Computed values

DFT (r2SCAN) gives SnCe₃ (Pm-3m, cubic) (remark: doubtful) a cell volume (Z = 1) of 115.5 Å³. DFT-PBEsol gives PdPt₂Co (R-3m, rhombohedral) a conventional cell volume (hexagonal axes) of 167.6 Å³ and a number of formula units Z of 3. DFT (r2SCAN) gives IrCr₂B₂ (Cmmm, orthorhombic) a unit cell volume (Z = 2) of 100.4 Å³. DFT (r2SCAN) gives IrSrO₄ (C2/c, monoclinic) a unit cell volume (24 atoms) of 361.2 Å³. hybrid DFT (HSE06) gives NiLa₂O₂ (I4/mmm, tetragonal) a volume of the conventional unit cell (10 atoms) of 204.5 Å³ and a volume per atom of 20.45 Å³. PET-OMAD-S (machine-learned potential) gives GaInP₂ (Cm, monoclinic) a unit-cell volume of 543.2 Å³ and a number of atoms in the cell of 24. hybrid DFT (HSE06) predicts that HgZn₂LaSi (Fmm2, orthorhombic) has a conventional cell volume (Z = 4) of 411.1 Å³ and a volume per atom of 20.55 Å³. rev-vdW-DF2 gives orthorhombic ZnGeN2 (Pna21) a conventional cell volume (16 atoms) of 184.6 Å³. r2SCAN+rVV10 gives TaSbO5 (Cc) a cell volume V of 325.1 Å³ and a number of formula units Z of 4. MACE-MPA-0 (machine-learned potential) gives CdZnCa₈O₁₀ (R-3m, rhombohedral) a volume of the conventional unit cell (hexagonal axes) of 817.0 Å³ and a number of formula units Z of 3. DFT (r2SCAN) gives Hf₃₁NiO₆₄ (Cm, monoclinic) a volume of the conventional unit cell of 2133 Å³ and a number of atoms in the cell of 192. r2SCANh gives Heusler Pd₂LiGe a conventional cell volume of 217.0 Å³, a number of atoms in the cell of 16 and a volume per atom of 13.56 Å³. BEEF-vdW predicts that PdPt₂Se₆ (P-31m, trigonal) has a unit cell volume of 198.1 Å³ and a number of formula units Z of 1. r2SCAN+U gives CrMnBeO₄ (P2₁/c, monoclinic) a unit-cell volume of 258.7 Å³ and a number of atoms in the cell of 28. DFT (r2SCAN) predicts that Ga₂Ag₂Sc (R-3m, rhombohedral) has a volume of the conventional unit cell (hexagonal axes) of 266.1 Å³ and a number of atoms in the cell of 15. r2SCAN+SOC predicts that InMgTlCl₆ (P312, trigonal) has a volume of the conventional unit cell (9 atoms) of 262.9 Å³.